Computed values

Within r²SCAN, the (100) surface of VP2O7 (space group Fdd2) (on: cation) is found to have an E_ads (H2O, metal/metalloid ion site) of -1.62 eV, an E_ads (NH3, metal/metalloid ion site) of -1.93 eV and an adsorption energy difference (H2O minus NH3) at a metal or metalloid cation site of 0.31 eV.
Within r2SCAN+U, the (211) surface of Ir2Mo3O12 (space group Ia-3d) (on: cation) is found to have an E_ads (H2O, metal/metalloid ion site) of -1.66 eV, an E_ads (NH3, metal/metalloid ion site) of -2.47 eV and an adsorption energy difference (H2O minus NH3) at a metal or metalloid cation site of 0.82 eV.
The (100) surface of Ti15SiO32 (space group I-4m2) (on: cation) was studied in r2SCAN+U, where its E_ads (H2O, metal/metalloid ion site) equals -0.94 eV, its E_ads (NH3, metal/metalloid ion site) equals -1.16 eV and its adsorption energy difference (H2O minus NH3) at a metal or metalloid cation site equals 0.22 eV.